AuSnSb (space group F-43m) was studied in RPA@r2SCAN, where its E_f equals 0.05 eV/atom. C8H4MnO4 (space group P2/c) was studied in r2SCAN + spin-orbit coupling, where its magneto-crystalline anisotropy energy density K_MCA equals 0.071 MJ/m³ and its magnetic anisotropy energy (MAE) equals 0.076 meV per magnetic atom.